First-principles data

AgCoF$_6$ [P-1], temperature: 300
functional: r2SCAN
share of the heat-carrying phonons' scattering that is by four-phonon collisions at 300 K by the Boltzmann equation in r2SCAN: 15.1 %
free path beyond which half of the heat is carried at 300 K by the Boltzmann equation in r2SCAN: 14.6 nm

ordered Mg$_{0.8}$Zn$_{0.2}$Se [Cmc2$_1$], temperature: 300
functional: r2SCAN
share of the heat-carrying phonons' scattering that is by four-phonon collisions at 300 K by the Boltzmann equation in r2SCAN: 15.8 %
free path beyond which half of the heat is carried at 300 K by the Boltzmann equation in r2SCAN: 79.3 nm

Pt$_2$Se$_3$ [C2/m], temperature: 300
functional: r2SCAN
share of the heat-carrying phonons' scattering that is by four-phonon collisions at 300 K by the Boltzmann equation in r2SCAN: 10.2 %
free path beyond which half of the heat is carried at 300 K by the Boltzmann equation in r2SCAN: 8.2 nm

Ru$_2$ZrSn [Fm-3m], temperature: 300
functional: r²SCAN+rVV10
share of the heat-carrying phonons' scattering that is by four-phonon collisions at 300 K by the Boltzmann equation in r2SCAN: 8.2 %
free path beyond which half of the heat is carried at 300 K by the Boltzmann equation in r2SCAN: 38.1 nm
rise in the lattice thermal conductivity in r2SCAN with dispersion forces at 300 K with one isotope of each element: 39.2 %